First-principles data

At the r²SCAN level, YPt₃O₆ [Cmmm] shows a L* value of 62, an a* (CIELAB colour) of 6, a CIE b* of 0.00 and a chroma in the CIE L*a*b* colour space of 6.

According to r²SCAN, SrCa2Ag6 [P6/mmm] has a L* value of 86, an a* (CIELAB colour) of -2, a CIE b* of -1 and a chroma in the CIE L*a*b* colour space of 2.